Task: estimate the r2SCAN+rVV10 result for Y4CuAt5 (space group C2/m).
Answer: volume of the unit cell (Z = 2) 702.0 Å³